{"compound": "HfZr12Bi3", "space_group": "Pmmm", "method": "DFT (r2SCAN)", "energy above hull [meV/atom]": 41, "cohesive energy [eV/atom]": 5.30, "states at Fermi level [per eV per atom]": 1.21, "unenhanced Sommerfeld coefficient [mJ/(mol K²)]": 45.8, "density [g/cm³]": 8.54, "formation energy with spin-orbit coupling [eV/atom]": -0.185}
{"compound": "TiNbFe4", "space_group": "F-43m", "method": "DFT (r2SCAN)", "energy above hull [meV/atom]": 15, "cohesive energy [eV/atom]": 5.07, "states at Fermi level [per eV per atom]": 0.82, "unenhanced Sommerfeld coefficient [mJ/(mol K²)]": 11.64, "density [g/cm³]": 7.52}
{"compound": "Sr4Au3Zn", "space_group": "Pmm2, no. 25", "method": "DFT (r2SCAN)", "energy above hull [meV/atom]": 4, "cohesive energy [eV/atom]": 3.03, "states at Fermi level [per eV per atom]": 0.55, "unenhanced Sommerfeld coefficient [mJ/(mol K²)]": 10.32, "density [g/cm³]": 7.00, "formation energy with spin-orbit coupling [eV/atom]": -0.671}
{"compound": "PtAgBi6", "space_group": "R-3, no. 148", "method": "r²SCAN+rVV10", "energy above hull [meV/atom]": 122, "cohesive energy [eV/atom]": 3.05, "states at Fermi level [per eV per atom]": 0.43, "unenhanced Sommerfeld coefficient [mJ/(mol K²)]": 8.16, "density [g/cm³]": 11.41, "formation energy with spin-orbit coupling [eV/atom]": 0.050}
{"compound": "NiAg7", "space_group": "Fm-3m, no. 225", "method": "PBEsol+DMFT", "electronic heat capacity coefficient γ [mJ/(mol K²)]": 8.896}
{"compound": "YFe6Si6", "space_group": "P6/mmm", "method": "PBEsol+DMFT", "electronic heat capacity coefficient γ [mJ/(mol K²)]": 171.0}
{"compound": "Sr3P", "space_group": "R-3m, no. 166", "method": "r²SCAN+rVV10", "energy above hull [meV/atom]": 75, "cohesive energy [eV/atom]": 3.08, "states at Fermi level [per eV per atom]": 0.47, "unenhanced Sommerfeld coefficient [mJ/(mol K²)]": 4.48, "density [g/cm³]": 2.66}
{"compound": "Y4N2SeS2", "space_group": "C2/m", "method": "DFT (r2SCAN)", "isochoric heat capacity (50 K) [J/(mol K)]": 43.2, "isochoric heat capacity (100 K) [J/(mol K)]": 109.8, "isochoric heat capacity (200 K) [J/(mol K)]": 171.9, "isochoric heat capacity (298 K) [J/(mol K)]": 195.3, "isochoric heat capacity (600 K) [J/(mol K)]": 216.0, "isochoric heat capacity (1000 K) [J/(mol K)]": 221.4}